Calculated properties

When Na4CdP2 (#166) is calculated with r2SCAN+rVV10, the average phonon frequency of the Na atoms is 150 cm^-1, the average phonon frequency of the Cd atoms is 95 cm^-1 and the average phonon frequency of the P atoms is 215 cm^-1.

We ran DFT (r2SCAN) on scheelite-type KRuO4 and found that its average phonon wavenumber is 324 cm^-1, its equivalent Debye temperature for the first phonon frequency moment is 622 K, its largest phonon DOS gap is 468 cm^-1, its ZPVE is 60.3 meV atom⁻¹ and its cv at 298 K is 0.576 J/(g K).

When BiCrSbO6 (P42nm) is calculated with r2SCAN+U, the average phonon frequency of the Bi atoms is 128 cm^-1, the average phonon frequency of the Cr atoms is 294 cm^-1, the average phonon frequency of the Sb atoms is 225 cm^-1 and the average phonon frequency of the O atoms is 417 cm^-1.

We ran r2SCAN+rVV10 on Pa2N3Cl (#12) and found that its average phonon frequency of the Pa atoms is 141 cm^-1, its average phonon frequency of the N atoms is 465 cm^-1 and its average phonon frequency of the Cl atoms is 166 cm^-1.

We ran DFT (r2SCAN) on Sr2CuF6 (Cmce) and found that its average phonon frequency of the Sr atoms is 149 cm^-1, its average phonon frequency of the Cu atoms is 217 cm^-1 and its average phonon frequency of the F atoms is 268 cm^-1.

We ran r2SCAN+U+rVV10 on Cs3Cr2Cl9 (P63/mmc) and found that its average phonon frequency of the Cs atoms is 59 cm^-1, its average phonon frequency of the Cr atoms is 246 cm^-1 and its average phonon frequency of the Cl atoms is 175 cm^-1.

When La6TeO12 (#148) is calculated with DFT (r2SCAN), the average phonon frequency of the La atoms is 141 cm^-1, the average phonon frequency of the Te atoms is 243 cm^-1 and the average phonon frequency of the O atoms is 372 cm^-1.

We ran DFT (r2SCAN) on Ag5AuF8 (#82) and found that its average phonon frequency of the Ag atoms is 78 cm^-1, its average phonon frequency of the Au atoms is 133 cm^-1 and its average phonon frequency of the F atoms is 242 cm^-1.

When Ni2TiAl (Fm-3m) is calculated with DFT (r2SCAN), the average phonon frequency of the Ni atoms is 141 cm^-1, the average phonon frequency of the Ti atoms is 241 cm^-1 and the average phonon frequency of the Al atoms is 301 cm^-1.